Task: estimate the DFT-r2SCAN result for MnB4 (Pnnm, orthorhombic).
Answer: total magnetic moment 0.00 μB per formula unit

Q: What does DFT-r2SCAN give for Cd4Ge2O7(O3) (Imm2)?
A: The net moment per formula unit is 0.00 μB.

Q: What does DFT-r2SCAN give for Pt3CeSi (P4mm, tetragonal)?
A: The magnetic moment is 1.05 μB/formula unit.

Q: What does DFT-PBE give for SbVF8 (C2/m) (remark: other calculations of this phase find no net moment)?
A: The magnetic moment is 1.02 μB/formula unit.